Task: estimate the Boltzmann equation in PET-OMat, on a structure that the potential relaxed and DFT didn't result for ferropseudobrookite (iron dititanate) (temperature: 300) (remark: without scattering by spins).
Answer: MLIP-based phonon thermal conductivity in the b direction at 300 K from Boltzmann transport theory 4.37 W m-1 K-1 and lattice thermal conductivity along [001] at 300 K obtained by solving the BTE with MLIP force constants 4.46 W m-1 K-1